Calculated properties

Crystal & Space group & Case & Theory & Result \\
\hline
monoclinic Na$_2$LiY$_3$S$_6$ & C2/m & - & B3LYP & theoretical VBM–CBM gap 3.62 eV \\
tetragonal Al$_2$BAs$_3$ & I$\bar{4}$m2 & -1% biaxial strain in the (110) plane & PET-MAD-S 1.6 (machine-learned potential) & mean κ$_{lat}$ (T = 300 K) 61.11 W m-1 K-1; in-plane (⊥ c) lattice thermal conductivity at 300 K 69.28 W m-1 K-1; average κ$_L$ at 300 K (isotopically pure) 61.69 W m-1 K-1 \\
KCN & Imm2 & - & HSE & theoretical E$_g$ (direct) 7.55 eV \\
ZnGaSnP3 & C2221 & - & HSE & ΔE$_f$ -0.34 eV per atom \\
orthorhombic Li$_4$CoO$_4$ & Cmcm & compare: mixture & GGA-PBEsol & GGA-PBEsol atomic volume 9.62 A^3/atom; formation energy calculated with the PBEsol functional -1.590 eV per atom; highest PBEsol on-site magnetic moment 2.80 Bohr magnetons \\
KNbO2 & P63/mmc & - & GGA-PBEsol & average electron effective mass 0.65 m_0 \\
monoclinic MgF$_2$·4H$_2$O & C2/m & - & r²SCAN+D3 & density 1.64 g/cm³; decomposition energy (negative if stable) 39 meV per atom \\
MgAgSn & F-43m & - & GGA-PBEsol & ΔE$_f$ -0.20 eV per atom \\